Within r2SCAN, YCu4 [I4/mmm] is found to have a lightness in the CIE L*a*b* color space of 79, a CIELAB red-green coordinate a* of 9, a color parameter b* of 12 and a C* of 15.